Calculated properties

When Y3Ir2Ge2 in Pbcm is calculated with r2SCAN meta-GGA, the E_above_hull is 0.0 meV/atom, the cohesive energy is 5.90 eV atom⁻¹, the D(EF) is 0.49 per eV per atom, the bare Sommerfeld coefficient is 7.98 mJ/(mol K²), the density is 9.02 g/cc and the DFT+SOC formation energy is -0.981 eV atom⁻¹. When Rb3BaCe2S6 in C2/m is calculated with r²SCAN+rVV10, the E_above_hull is 0.0 meV/atom, the cohesive energy is 4.69 eV atom⁻¹, the D(EF) is 0.91 per eV per atom, the bare Sommerfeld coefficient is 25.7 mJ/(mol K²) and the density is 3.94 g/cc. We ran r2SCAN meta-GGA on Ca2MgSn5 in Pbam and found that its E_above_hull is 80 meV/atom, its cohesive energy is 3.15 eV atom⁻¹, its D(EF) is 0.42 per eV per atom, its bare Sommerfeld coefficient is 7.84 mJ/(mol K²), its density is 5.57 g/cc and its DFT+SOC formation energy is -0.380 eV atom⁻¹. When TaRhPd2 in P4/mmm is calculated with r2SCAN meta-GGA, the E_above_hull is 27 meV/atom, the cohesive energy is 5.91 eV atom⁻¹, the D(EF) is 0.14 per eV per atom, the bare Sommerfeld coefficient is 1.36 mJ/(mol K²), the density is 13.81 g/cc and the DFT+SOC formation energy is -0.513 eV atom⁻¹.